CdSn2As2 (R-3m), [11-20]–[1-100] shear strain: +4.5% / DFT (PBEsol) / min. optical phonon freq. at Γ (imag. as negative): 58.79 cm⁻¹
tetragonal Cu2HgGeS4(110) covered by hexagonal Sr(0001) / r2SCAN+rVV10 (remark: this method failed a lab check: work of separation) / work of separation: 2.60 J m-2